{"compound": "Ca₆K₂Si₄O₁₅", "space_group": "#13", "system": "vacancy on the Si sublattice (V_Si), 4g (0.22, 0.21, 0.24)", "method": "r2SCAN with HSE06 band edges", "zero-phonon line energy E_ZPL for capture of an electron by the defect with charge -3 [eV]": 2.93, "lattice relaxation energy for electron capture by the -3 charge state [eV]": 1.27, "mean phonon energy of the q → q − 1 electron-capture transition with q = -3 [meV]": 56, "S (Huang–Rhys, lower bound) for e⁻ capture at q = -3": 22.7, "classical NMP barrier (e⁻ capture, initial charge state -3) [eV]": 0.55, "emission peak energy for radiative electron capture in charge state -3 [eV]": 1.66}
{"compound": "ThBa₃Se₅S₂", "space_group": "#44", "system": "F-on-S substitution (F_S)", "method": "r2SCAN+rVV10 with HSE06 band edges", "zero-phonon line energy E_ZPL for capture of an electron by the defect with charge 0 [eV]": 1.72, "lattice relaxation energy for electron capture by the 0 charge state [eV]": 0.70, "mean phonon energy of the q → q − 1 electron-capture transition with q = 0 [meV]": 21, "S (Huang–Rhys, lower bound) for e⁻ capture at q = 0": 33.4, "classical NMP barrier (e⁻ capture, initial charge state 0) [eV]": 0.36, "emission peak energy for radiative electron capture in charge state 0 [eV]": 1.01}
{"compound": "magnesium vanadium nitride (Mg₂VN₃)", "space_group": "#36", "system": "S-on-N substitution (S_N), Wyckoff site 8b, x = 0.15, y = 0.18, z = 0.58", "method": "r2SCAN with HSE06 band edges", "remark": "further charges may be stable", "E_ZPL (hole capture, initial charge 0) [eV]": 2.27, "dFC (hole capture, initial charge state 0) [eV]": 0.41, "avg. phonon energy (h⁺ capture at q = 0) [meV]": 88, "HR factor S, lower limit (h⁺ capture, charge state 0)": 4.6, "emission peak energy for radiative hole capture in charge state 0 [eV]": 1.86}
{"compound": "layered perovskite Ti₂La₂O₇", "space_group": "#4", "system": "Zr-on-La substitution (Zr_La), 2a site at (0.28, 0.1, 0.61)", "method": "HSE06", "E_ZPL (hole capture, initial charge 0) [eV]": 3.86, "dFC (hole capture, initial charge state 0) [eV]": 1.06, "avg. phonon energy (h⁺ capture at q = 0) [meV]": 77, "HR factor S, lower limit (h⁺ capture, charge state 0)": 13.8, "classical barrier ΔEb for non-radiative hole capture in the 0 charge state [eV]": 1.86, "emission peak energy for radiative hole capture in charge state 0 [eV]": 2.80}
{"compound": "ScPSe₃S", "space_group": "#2", "system": "Mg-on-Sc substitution (Mg_Sc)", "method": "r2SCAN+rVV10 with HSE06 band edges", "remark": "further charges may be stable", "zero-phonon line energy E_ZPL for capture of an electron by the defect with charge 0 [eV]": 1.28, "lattice relaxation energy for electron capture by the 0 charge state [eV]": 0.52, "mean phonon energy of the q → q − 1 electron-capture transition with q = 0 [meV]": 33, "S (Huang–Rhys, lower bound) for e⁻ capture at q = 0": 15.8, "classical NMP barrier (e⁻ capture, initial charge state 0) [eV]": 0.27, "emission peak energy for radiative electron capture in charge state 0 [eV]": 0.75}
{"compound": "gallium selenide (Ga₇Se₁₀)", "space_group": "#155", "system": "vacancy on the Se sublattice (V_Se), 9d site (0.59, 0, 0)", "method": "r2SCAN+rVV10 with HSE06 band edges", "remark": "further charges may be stable", "E_ZPL (hole capture, initial charge -1) [eV]": 1.45, "dFC (hole capture, initial charge state -1) [eV]": 0.30, "avg. phonon energy (h⁺ capture at q = -1) [meV]": 21, "HR factor S, lower limit (h⁺ capture, charge state -1)": 14.0, "classical barrier ΔEb for non-radiative hole capture in the -1 charge state [eV]": 1.11, "emission peak energy for radiative hole capture in charge state -1 [eV]": 1.15}
{"compound": "Hf₃O₃N₂", "space_group": "#63", "system": "Cl-on-O substitution (Cl_O), 8f (0, 0.04, 0.12)", "method": "r2SCAN with HSE06 band edges", "E_ZPL (hole capture, initial charge 0) [eV]": 3.61, "dFC (hole capture, initial charge state 0) [eV]": 1.02, "avg. phonon energy (h⁺ capture at q = 0) [meV]": 45, "HR factor S, lower limit (h⁺ capture, charge state 0)": 22.7, "classical barrier ΔEb for non-radiative hole capture in the 0 charge state [eV]": 1.64, "emission peak energy for radiative hole capture in charge state 0 [eV]": 2.59}
{"compound": "P2Te2O9", "space_group": "Cc", "system": "C on O's site, site 4a at 0.07 0.09 0.17", "method": "r2SCAN with HSE06 band edges", "remark": "further charges may be stable", "zero-phonon line energy E_ZPL for capture of an electron by the defect with charge 0 [eV]": 2.54, "lattice relaxation energy for electron capture by the 0 charge state [eV]": 1.21, "mean phonon energy of the q → q − 1 electron-capture transition with q = 0 [meV]": 63, "S (Huang–Rhys, lower bound) for e⁻ capture at q = 0": 19.1, "classical NMP barrier (e⁻ capture, initial charge state 0) [eV]": 0.36, "emission peak energy for radiative electron capture in charge state 0 [eV]": 1.33}
{"compound": "BeNa₂B₂O₅", "space_group": "#15", "system": "interstitial Be (Beᵢ)", "method": "r2SCAN with HSE06 band edges", "E_ZPL (hole capture, initial charge -1) [eV]": 6.53, "dFC (hole capture, initial charge state -1) [eV]": 1.62, "avg. phonon energy (h⁺ capture at q = -1) [meV]": 91, "HR factor S, lower limit (h⁺ capture, charge state -1)": 17.7, "classical barrier ΔEb for non-radiative hole capture in the -1 charge state [eV]": 3.73, "emission peak energy for radiative hole capture in charge state -1 [eV]": 4.91}
{"compound": "Al₄CdSb₄S", "space_group": "#160", "system": "vacancy on the Al sublattice (V_Al), 3a site at (0, 0, 0.79)", "method": "r2SCAN+rVV10 with HSE06 band edges", "zero-phonon line energy E_ZPL for capture of an electron by the defect with charge -1 [eV]": 0.74, "lattice relaxation energy for electron capture by the -1 charge state [eV]": 0.23, "mean phonon energy of the q → q − 1 electron-capture transition with q = -1 [meV]": 24, "S (Huang–Rhys, lower bound) for e⁻ capture at q = -1": 9.6, "classical NMP barrier (e⁻ capture, initial charge state -1) [eV]": 0.28, "emission peak energy for radiative electron capture in charge state -1 [eV]": 0.51}
{"compound": "calcium aluminum arsenide (Ca₃Al₂As₄)", "space_group": "#15", "system": "Si-on-Al substitution (Si_Al)", "method": "r2SCAN with HSE06 band edges", "E_ZPL (hole capture, initial charge 0) [eV]": 1.34, "dFC (hole capture, initial charge state 0) [eV]": 0.28, "avg. phonon energy (h⁺ capture at q = 0) [meV]": 23, "HR factor S, lower limit (h⁺ capture, charge state 0)": 11.9, "classical barrier ΔEb for non-radiative hole capture in the 0 charge state [eV]": 1.01, "emission peak energy for radiative hole capture in charge state 0 [eV]": 1.06}
{"compound": "Cu2SiSe3", "space_group": "Cc", "system": "Pm on Cu's site, site 4a at 0 0.09 0", "method": "r2SCAN with HSE06 band edges", "remark": "further charges may be stable", "zero-phonon line energy E_ZPL for capture of an electron by the defect with charge +1 [eV]": 0.76, "lattice relaxation energy for electron capture by the +1 charge state [eV]": 0.80}
{"compound": "dysprosium oxide (Dy₂O₃)", "space_group": "#164", "system": "interstitial Dy (Dyᵢ)", "method": "r2SCAN with HSE06 band edges", "E_ZPL (hole capture, initial charge +2) [eV]": 4.16, "dFC (hole capture, initial charge state +2) [eV]": 0.62, "emission peak energy for radiative hole capture in charge state +2 [eV]": 3.54, "photoluminescence linewidth at 300 K for recombination of a valence-band hole with the defect in charge state +2 [eV]": 0.55}
{"compound": "WSeS", "space_group": "#164", "system": "vacancy on the S sublattice (V_S)", "method": "r2SCAN+rVV10 with HSE06 band edges", "E_ZPL (hole capture, initial charge -1) [eV]": 1.17, "dFC (hole capture, initial charge state -1) [eV]": 0.08, "emission peak energy for radiative hole capture in charge state -1 [eV]": 1.09, "photoluminescence linewidth at 300 K for recombination of a valence-band hole with the defect in charge state -1 [eV]": 0.15}
{"compound": "RuPSe", "space_group": "#14", "system": "F-on-Se substitution (F_Se)", "method": "r2SCAN with HSE06 band edges", "zero-phonon line energy E_ZPL for capture of an electron by the defect with charge +1 [eV]": 0.50, "lattice relaxation energy for electron capture by the +1 charge state [eV]": 0.22, "mean phonon energy of the q → q − 1 electron-capture transition with q = +1 [meV]": 32, "S (Huang–Rhys, lower bound) for e⁻ capture at q = +1": 6.9, "classical NMP barrier (e⁻ capture, initial charge state +1) [eV]": 0.09, "emission peak energy for radiative electron capture in charge state +1 [eV]": 0.28}
{"compound": "MgCaBaSbP", "space_group": "#36", "system": "vacancy on the Mg sublattice (V_Mg)", "method": "r2SCAN+rVV10 with HSE06 band edges", "remark": "further charges may be stable", "zero-phonon line energy E_ZPL for capture of an electron by the defect with charge +2 [eV]": 0.75, "lattice relaxation energy for electron capture by the +2 charge state [eV]": 0.32, "mean phonon energy of the q → q − 1 electron-capture transition with q = +2 [meV]": 19, "S (Huang–Rhys, lower bound) for e⁻ capture at q = +2": 16.6, "classical NMP barrier (e⁻ capture, initial charge state +2) [eV]": 0.15, "emission peak energy for radiative electron capture in charge state +2 [eV]": 0.44}
{"compound": "stibnite Sb₂S₃", "space_group": "#62", "system": "Cr-on-Sb substitution (Cr_Sb), Wyckoff position 4c at (0.35, 0.25, 0.96)", "method": "HSE06", "E_ZPL (hole capture, initial charge -1) [eV]": 1.09, "dFC (hole capture, initial charge state -1) [eV]": 0.62, "avg. phonon energy (h⁺ capture at q = -1) [meV]": 28, "HR factor S, lower limit (h⁺ capture, charge state -1)": 22.2, "classical barrier ΔEb for non-radiative hole capture in the -1 charge state [eV]": 0.09, "emission peak energy for radiative hole capture in charge state -1 [eV]": 0.47}
{"compound": "Li5AlO4", "space_group": "Pbca", "system": "Li on Al's site", "method": "r2SCAN with HSE06 band edges", "remark": "further charges may be stable", "zero-phonon line energy E_ZPL for capture of an electron by the defect with charge -1 [eV]": 3.21, "lattice relaxation energy for electron capture by the -1 charge state [eV]": 1.08, "mean phonon energy of the q → q − 1 electron-capture transition with q = -1 [meV]": 75, "S (Huang–Rhys, lower bound) for e⁻ capture at q = -1": 14.4, "classical NMP barrier (e⁻ capture, initial charge state -1) [eV]": 1.06, "emission peak energy for radiative electron capture in charge state -1 [eV]": 2.13}
{"compound": "ordered CdGe₀.₅Si₀.₅As₂", "space_group": "#82", "system": "vacancy on the Si sublattice (V_Si)", "method": "r2SCAN+rVV10 with HSE06 band edges", "remark": "further charges may be stable", "E_ZPL (hole capture, initial charge -2) [eV]": 0.79, "dFC (hole capture, initial charge state -2) [eV]": 0.32, "avg. phonon energy (h⁺ capture at q = -2) [meV]": 13, "HR factor S, lower limit (h⁺ capture, charge state -2)": 24.2, "classical barrier ΔEb for non-radiative hole capture in the -2 charge state [eV]": 0.17, "emission peak energy for radiative hole capture in charge state -2 [eV]": 0.47}
{"compound": "chalcopyrite SnBeAs₂", "system": "As-on-Sn antisite (As_Sn)", "method": "r2SCAN with HSE06 band edges", "zero-phonon line energy E_ZPL for capture of an electron by the defect with charge +1 [eV]": 0.79, "lattice relaxation energy for electron capture by the +1 charge state [eV]": 0.15, "mean phonon energy of the q → q − 1 electron-capture transition with q = +1 [meV]": 27, "S (Huang–Rhys, lower bound) for e⁻ capture at q = +1": 5.7, "classical NMP barrier (e⁻ capture, initial charge state +1) [eV]": 0.67, "emission peak energy for radiative electron capture in charge state +1 [eV]": 0.64}
{"compound": "barium magnesium titanium nitride (BaMg₃TiN₄)", "space_group": "#8", "system": "C-on-N substitution (C_N), 2a site at (0.62, 0, 0.37)", "method": "r2SCAN with HSE06 band edges", "zero-phonon line energy E_ZPL for capture of an electron by the defect with charge 0 [eV]": 2.07, "lattice relaxation energy for electron capture by the 0 charge state [eV]": 0.51, "mean phonon energy of the q → q − 1 electron-capture transition with q = 0 [meV]": 62, "S (Huang–Rhys, lower bound) for e⁻ capture at q = 0": 8.3, "classical NMP barrier (e⁻ capture, initial charge state 0) [eV]": 1.18, "emission peak energy for radiative electron capture in charge state 0 [eV]": 1.56}
{"compound": "Al7BN8", "space_group": "Cm", "system": "interstitial N", "method": "r2SCAN with HSE06 band edges", "remark": "further charges may be stable", "E_ZPL (hole capture, initial charge -1) [eV]": 2.66, "dFC (hole capture, initial charge state -1) [eV]": 1.18, "avg. phonon energy (h⁺ capture at q = -1) [meV]": 76, "HR factor S, lower limit (h⁺ capture, charge state -1)": 15.5, "classical barrier ΔEb for non-radiative hole capture in the -1 charge state [eV]": 0.47, "emission peak energy for radiative hole capture in charge state -1 [eV]": 1.48}
{"compound": "Sr2ScSbO6", "space_group": "P21/c", "system": "Sc vacancy", "method": "r2SCAN with HSE06 band edges", "zero-phonon line energy E_ZPL for capture of an electron by the defect with charge -2 [eV]": 4.18, "lattice relaxation energy for electron capture by the -2 charge state [eV]": 1.38, "mean phonon energy of the q → q − 1 electron-capture transition with q = -2 [meV]": 53, "S (Huang–Rhys, lower bound) for e⁻ capture at q = -2": 25.9, "classical NMP barrier (e⁻ capture, initial charge state -2) [eV]": 1.43, "emission peak energy for radiative electron capture in charge state -2 [eV]": 2.81}
{"compound": "monoclinic Y₂O₃", "system": "La-on-Y substitution (La_Y), lattice site 4i, frac. coords [0.14, 0, 0.49]", "method": "r2SCAN with HSE06 band edges", "zero-phonon line energy E_ZPL for capture of an electron by the defect with charge +1 [eV]": 4.85, "lattice relaxation energy for electron capture by the +1 charge state [eV]": 1.14, "mean phonon energy of the q → q − 1 electron-capture transition with q = +1 [meV]": 55, "S (Huang–Rhys, lower bound) for e⁻ capture at q = +1": 20.6, "classical NMP barrier (e⁻ capture, initial charge state +1) [eV]": 3.02, "emission peak energy for radiative electron capture in charge state +1 [eV]": 3.71}